Simulation summary

triclinic Mg2Be4SeS5 (P1)
functional: r²SCAN
average distance d_avg from S to the 2 nearest atoms: 2.130 Å